Simulation summary

WSiC2 (P63mc) was studied in DFT-PBEsol, where its cell volume V equals 92.23 Å³, its number of atoms in the cell equals 8 and its volume per atom equals 11.53 Å³.